Calculated properties

Crystal & Space group & Case & Method & Remark & Result & experimental value \\
\hline
V$_2$Sn & I4/mmm, #139 & -2% biaxial strain parallel to (100) & PBEsol+DMFT & - & Sommerfeld constant 6.801 mJ/(mol K²) & - \\
Cs$_3$Pa$_2$O$_5$F$_2$ & I4/mmm, #139 & - & r²SCAN & - & energy above hull (E$_{hull}$) 29 meV/atom; cohesive energy 5.82 eV/atom; DOS(E$_F$) 0.90 per eV per atom; unrenormalised electronic heat capacity coefficient 25.3 mJ/(mol K²); theoretical density 6.73 g cm⁻³; formation energy per atom including spin-orbit coupling -3.268 eV/atom & - \\
TiPt$_8$ & I4/mmm, #139 & - & PBEsol+DMFT & - & Sommerfeld constant 21.672 mJ/(mol K²) & - \\
Ba$_3$Ag$_4$ & C2/m, #12 & - & r²SCAN & - & energy above hull (E$_{hull}$) 8 meV/atom; cohesive energy 2.78 eV/atom; DOS(E$_F$) 0.65 per eV per atom; unrenormalised electronic heat capacity coefficient 10.78 mJ/(mol K²); theoretical density 5.94 g cm⁻³ & - \\
NdCoSi3 & I4mm & temperature: 300 & PET-OMat, anharmonic (SCPH), at 300 K, on a structure that the potential relaxed and DFT didn't & - & equilibrium volume at room temperature (SCPH, MLIP) 16.59 Å3/atom; vibrational entropy at 300 K by SCPH in a learned potential 133.5 J/(mol K) & - \\
Nb$_3$Fe$_8$Cu & R3m, #160 & - & r²SCAN & - & energy above hull (E$_{hull}$) 54 meV/atom; cohesive energy 5.01 eV/atom; DOS(E$_F$) 0.79 per eV per atom; unrenormalised electronic heat capacity coefficient 22.3 mJ/(mol K²); theoretical density 8.29 g cm⁻³ & - \\
CaFeGaO4 & Cmcm & - & r2SCAN+U & - & vibrational entropy at 50 K 7.7 J/(mol K); vibrational entropy at 100 K 31.5 J/(mol K); vibrational entropy at 200 K 86.8 J/(mol K); vibrational entropy at 298 K 135.1 J/(mol K); vibrational entropy at 600 K 240.1 J/(mol K); vibrational entropy at 1000 K 324.8 J/(mol K) & - \\
amorphous Zr–Nb–B (67 at.% Zr, 11 at.% Nb and 22 at.% B) & - & - & r²SCAN & a learned potential made the glass & vibrational entropy at 300 K 3.82 k_B per atom; E$_{ZPE}$ 39.4 meV/atom & - \\
γ-MoC & P-6m2 & - & r2SCAN, harmonic, at constant volume & - & r²SCAN-calculated harmonic lattice heat capacity C$_v$ at 298 K 34.4 J/(mol K) & MoC (phase not stated): heat capacity 8.99 cal/(mol K) (298 K) \\
PtPdGe$_2$ & Pmn2$_1$, #31 & - & PBEsol+DMFT & - & Sommerfeld constant 2.396 mJ/(mol K²) & - \\
HfCr$_2$ & Fd$\bar{3}$m, #227 & - & r²SCAN & - & heat capacity C$_v$ at 50 K 16.8 J/(mol K); heat capacity C$_v$ at 100 K 44.1 J/(mol K); heat capacity C$_v$ at 200 K 64.5 J/(mol K); heat capacity C$_v$ at 298 K 69.9 J/(mol K); heat capacity C$_v$ at 600 K 73.5 J/(mol K); heat capacity C$_v$ at 1000 K 74.4 J/(mol K) & - \\
barite-type KClO$_4$ & - & - & r²SCAN & - & vibrational entropy at 50 K 23.4 J/(mol K); vibrational entropy at 100 K 60.6 J/(mol K); vibrational entropy at 200 K 111.6 J/(mol K); vibrational entropy at 298 K 148.8 J/(mol K); vibrational entropy at 600 K 230.4 J/(mol K); vibrational entropy at 1000 K 300.0 J/(mol K) & standard entropy 151 J/(mol K) (rhomb, 298 K) \\
Ca$_3$Ag$_4$In$_4$ & Immm, #71 & - & r²SCAN & - & energy above hull (E$_{hull}$) 41 meV/atom; cohesive energy 2.86 eV/atom; DOS(E$_F$) 0.44 per eV per atom; unrenormalised electronic heat capacity coefficient 11.4 mJ/(mol K²); theoretical density 6.25 g cm⁻³ & - \\
YTe3 & Cmcm & - & r2SCAN+rVV10 & - & heat capacity C$_v$ at 50 K 50.8 J/(mol K); heat capacity C$_v$ at 100 K 82.0 J/(mol K); heat capacity C$_v$ at 200 K 94.8 J/(mol K); heat capacity C$_v$ at 298 K 97.6 J/(mol K); heat capacity C$_v$ at 600 K 99.2 J/(mol K); heat capacity C$_v$ at 1000 K 99.6 J/(mol K) & - \\
Nb$_8$Re & I4/mmm, #139 & under 12 GPa pressure & PBEsol+DMFT & - & Sommerfeld constant 24.345 mJ/(mol K²) & - \\
BaAu$_4$Al$_8$Ge & P4mm, #99 & - & r²SCAN & - & energy above hull (E$_{hull}$) 0.0 meV/atom; cohesive energy 3.98 eV/atom; DOS(E$_F$) 0.27 per eV per atom; unrenormalised electronic heat capacity coefficient 8.8 mJ/(mol K²); theoretical density 7.36 g cm⁻³; formation energy per atom including spin-orbit coupling -0.563 eV/atom & - \\